According to r²SCAN, PbAl$_3$(BO$_3$)$_4$ (R32, #155) has a m(Pb) of 0.13 Bohr magnetons.